Rb4RhO4 in C2/m by DFT (PBEsol) => total magnetic moment per atom 0.3 μ_B/atom